* tetragonal Rb4GaI5 (space group I4): PET-OMat-S (machine-learned potential) unit cell volume 999.8 Å³, number of formula units Z 2
* Pd4NiAu (space group P4/mmm): DFT-PBEsol unit cell volume (6 atoms) 85.91 Å³